DFT results

## tetragonal Mg6NiCoO8 [P4/mmm]
r2SCAN+U results
hole mass (in the ab plane): 2.7 m_e

## tetragonal Sr2Ag5Ga3 [P-4m2]
r2SCAN results
shear modulus: 21.4 GPa
Young's modulus: 57.4 GPa
Poisson ratio: 0.34
density: 6.93 g/cm³
hydrostatic bulk modulus: 59.9 GPa
universal anisotropy index: 0.16

## tetragonal PrMn2Si2 [I4/mmm]
r2SCAN results
mean on site force constant (Pr): 113 N/m
mean on site force constant (Mn): 118 N/m
mean on site force constant (Si): 139 N/m

## NdPS [Pnma]
r2SCAN results
remark: 4f levels left out
energy above hull: 0.0 meV/atom
density: 5.20 g/cm³

## ε-Ag3Sn, +2% biaxial (001) strain at constant perpendicular cell length
LAK results
density of states within about 0.2 eV of the Fermi level: 0.247 states/eV per atom

## tetragonal CaTiTaIr2 [I-4m2]
r2SCAN results
resistivity times mean free path along worst axis: 17.8 ×10⁻¹⁶ Ω m²

## tetragonal Pd5CuCd4 [P4/mmm], uniaxial strain ∥ [110]: +4.5%
PBEsol results
calculated band gap: 0.00 eV

## tetragonal TiNb5Pt2 [P-4m2]
r2SCAN results
absorption of a small sphere in water (400 to 700 nm): 10 μm²/μm³
absorption of a small sphere in water (700 to 1350 nm): 2.9 μm²/μm³

## orthorhombic ScZr2Rh5 [Pbam]
r2SCAN results
permittivity at 633 nm (ε1): 4.2
permittivity at 633 nm (ε2): 26

## monoclinic Ba2CdCaSe4 [P2/m], constrained to the Ba2SrCaSe4 lattice
HISS results
calculated band gap: 2.45 eV

## orthorhombic Ni2RhPt3 [Cmmm]
r2SCAN results
states at Fermi level with spin-orbit coupling: 1.08 per eV per atom
cohesive energy with spin-orbit coupling: 5.06 eV/atom

## triclinic ZnAl2Te3Se [P1]
r2SCAN+SOC results
undoped Seebeck coefficient (900 K): -596 μV/K